Simulation summary

Formula; Space group; Functional; Result
TlAlSnTe3; Cmcm; r2SCAN+rVV10; "average Tl Bader charge 0.48 e; average Al Bader charge 1.90 e; average Sn Bader charge 0.73 e; average Te Bader charge -1.04 e"
ScBiCa2O6; No. 14; DFT-r2SCAN; "average Ca Bader charge 1.60 e; average Bi Bader charge 2.60 e; average Sc Bader charge 2.11 e; average O Bader charge -1.32 e"
RaV2P4O14; No. 2; r2SCAN+U; "average Ra Bader charge 1.75 e; average V Bader charge 2.08 e; average P Bader charge 3.88 e; average O Bader charge -1.53 e"
PbMo2O11Se2; No. 2; r2SCAN+rVV10; "average Pb Bader charge 1.57 e; average Mo Bader charge 2.79 e; average Se Bader charge 2.11 e; average O Bader charge -1.03 e"
Np3Se5; Pnma; DFT-r2SCAN; "average Np Bader charge 1.84 e; average Se Bader charge -1.10 e"
Ca6Ir5Al7; P63/mcm; DFT-r2SCAN; "average Ca Bader charge 1.31 e; average Ir Bader charge -3.27 e; average Al Bader charge 1.21 e"
CuLaCaSe3; No. 63; r2SCAN+rVV10; "average Ca Bader charge 1.53 e; average La Bader charge 1.80 e; average Cu Bader charge 0.26 e; average Se Bader charge -1.20 e"
C9H12N2O5; No. 4; r2SCAN+rVV10; "average C Bader charge 0.68 e; average H Bader charge 0.22 e; average O Bader charge -1.22 e; average N Bader charge -1.34 e"
Cd16Au7Na6; No. 225; DFT-r2SCAN; "average Na Bader charge 0.80 e; average Au Bader charge -0.98 e; average Cd Bader charge 0.13 e"
Fe4Rh5Pt; P4/mmm; DFT-r2SCAN; "average Fe Bader charge 0.70 e; average Rh Bader charge -0.49 e; average Pt Bader charge -0.33 e"
PtV; No. 51; DFT-r2SCAN; "average V Bader charge 1.15 e; average Pt Bader charge -1.15 e"
BaCa2Zn3; P4/mmm; DFT-r2SCAN; "average Ba Bader charge 1.01 e; average Ca Bader charge 1.29 e; average Zn Bader charge -1.20 e"
GdCrCl6; C2; r2SCAN+U+rVV10; "average Gd Bader charge 2.10 e; average Cr Bader charge 1.66 e; average Cl Bader charge -0.63 e"
Rb3Cs5Cl8; No. 166; r2SCAN+rVV10; "average Cs Bader charge 0.85 e; average Rb Bader charge 0.86 e; average Cl Bader charge -0.85 e"
Ga4AuPd3Sr2; No. 115; DFT-r2SCAN; "average Sr Bader charge 1.42 e; average Pd Bader charge -0.93 e; average Au Bader charge -0.96 e; average Ga Bader charge 0.22 e"
Cs5Nb2S4Br9; Immm; r2SCAN+rVV10; "average Cs Bader charge 0.84 e; average Nb Bader charge 1.79 e; average S Bader charge -0.40 e; average Br Bader charge -0.69 e"
InFeBi2O6; No. 146; r2SCAN+U; "average Bi Bader charge 1.93 e; average Fe Bader charge 1.92 e; average In Bader charge 1.94 e; average O Bader charge -1.28 e"
Ru4NiP3; No. 186; DFT-r2SCAN; "average Ni Bader charge 0.16 e; average Ru Bader charge 0.07 e; average P Bader charge -0.14 e"
YHfNi2; P4/mmm; DFT-r2SCAN; "average Y Bader charge 1.48 e; average Hf Bader charge 1.44 e; average Ni Bader charge -1.46 e"
RhSr2BaO6; No. 14; DFT-r2SCAN; "average Ba Bader charge 1.55 e; average Sr Bader charge 1.62 e; average Rh Bader charge 2.02 e; average O Bader charge -1.14 e"
SrV2(PO4)2·2H2O; No. 12; r2SCAN+U; "average Sr Bader charge 1.71 e; average V Bader charge 1.57 e; average H Bader charge 0.65 e; average P Bader charge 3.87 e; average O Bader charge -1.52 e"
Fe3Mn2V4; No. 164; DFT-r2SCAN; "average V Bader charge 0.68 e; average Mn Bader charge -0.49 e; average Fe Bader charge -0.59 e"
Ru2MoNb3; No. 65; DFT-r2SCAN; "average Nb Bader charge 0.99 e; average Mo Bader charge -0.52 e; average Ru Bader charge -1.22 e"
Ca2AuZn; Amm2; DFT-r2SCAN; "average Ca Bader charge 1.35 e; average Au Bader charge -1.75 e; average Zn Bader charge -0.95 e"